{"compound": "SnGeO₄", "space_group": "Cmmm, no. 65", "method": "DFT (PBE)", "cell volume V [Å³]": 133.9, "number of formula units Z": 2}
{"compound": "Ru₂TaIn", "space_group": "Fm-3m, no. 225", "method": "DFT (r2SCAN)", "cell volume V [Å³]": 253.6, "number of atoms in the cell": 16, "volume per atom [Å³]": 15.85}
{"compound": "PaZrTc2", "space_group": "Fm-3m", "method": "DFT (r2SCAN)", "cell volume V [Å³]": 302.2, "number of formula units Z": 4, "volume per atom [Å³]": 18.89}
{"compound": "CaTlP", "space_group": "P4/nmm", "method": "r2SCAN+rVV10", "cell volume V [Å³]": 158.9, "number of formula units Z": 2, "volume per atom [Å³]": 26.49}
{"compound": "double perovskite MgLa₂GeO₆", "method": "DFT (PBEsol)", "cell volume V (hexagonal axes) [Å³]": 348.5, "number of formula units Z": 3}
{"compound": "MgCd₃Zn₂Se₆", "space_group": "Cm, no. 8", "method": "DFT (PBEsol)", "cell volume V [Å³]": 621.1, "number of formula units Z": 2, "volume per atom [Å³]": 25.88}
{"compound": "CsRbMg₂Sb₂", "space_group": "P4mm, no. 99", "method": "r2SCAN+rVV10", "cell volume V [Å³]": 209.3, "number of formula units Z": 1, "volume per atom [Å³]": 34.89}
{"compound": "Ba₃Mn₂S₆", "space_group": "I4/mmm, no. 139", "method": "DFT (r2SCAN)", "cell volume V (Z = 2) [Å³]": 562.7}